Simulation summary

When the La_Hf-W_Hf associate in monoclinic HfO2 (P21/c) is calculated with r2SCAN (remark: some electrons of La_Hf–W_Hf(-4) may be the host's own), the metastable charge-state transition level (3-/4-) referenced to the VBM is 4.52 eV. We ran r2SCAN on the La_Al-Si_Al associate in α-Al2O3 (remark: some electrons of La_Al–Si_Al(-3) may be the host's own) and found that its metastable charge-state transition level (2-/3-) referenced to the VBM is 6.71 eV.